First-principles data

Compound  Space group  Theory  Result
SrGePN3  No. 4  DFT-r2SCAN  cell volume (Z = 8) 690.2 Å³
WNi4  I4/m  DFT (LDA)  cell volume 109.8 Å³; number of formula units Z 2
TaNbC2  Pmm2  DFT-PBEsol  cell volume 45.29 Å³; number of formula units Z 1; volume per atom 11.32 Å³
Na3LiTi4Ir4Sn4  No. 215  DFT-HSE06  cell volume 259.7 Å³; number of formula units Z 1; volume per atom 16.23 Å³
Y2Au2Zn  No. 65  DFT-PBEsol  cell volume 217.7 Å³; number of formula units Z 2; volume per atom 21.77 Å³
Mg4PdGa3  No. 25  DFT-r2SCAN  cell volume 145.6 Å³; number of atoms in the cell 8
IrNi6Cu  No. 123  DFT-HSE06  cell volume (Z = 1) 92.13 Å³
HfWN2  No. 164  DFT-PBEsol  cell volume 42.76 Å³; number of formula units Z 1; volume per atom 10.69 Å³